manganese nickel phosphide Mn3Ni20P6 [No. 225] by r2SCAN → atomic volume 11.3 Å^3/atom
film of YB4(001) on Ca2V2O7(101) by r2SCAN+rVV10 (remark: this method failed a lab check: work of separation) → work of separation per unit area 2.05 J/m2
zinc indium tantalum nitride Zn2InTaN4 [No. 31] by r2SCAN → Fröhlich coupling constant α for electrons 0.840, electron polaron binding energy 59 meV, polaron-renormalized electron effective mass 0.64 m_0, Fröhlich coupling constant α for holes 1.34, binding energy of the hole polaron 95 meV, polaron-renormalized hole effective mass 1.8 m_0
HfVO4F [C2/m], electrons by r2SCAN + spin-orbit coupling → S at carrier concentration 1e+18 cm⁻³ and T = 900 K -733 μV/K, S at carrier concentration 1e+19 cm⁻³ and T = 900 K -535 μV/K, S at carrier concentration 1e+20 cm⁻³ and T = 900 K -339 μV/K, S at carrier concentration 1e+21 cm⁻³ and T = 900 K -160 μV/K